tetragonal AgInTe4Zn2 (I-42m, #121), gap: HSE06, wavelength: 589, thickness: 500 by r²SCAN+rVV10 -> theoretical Kane energy of the transition across the least direct gap 7.35 eV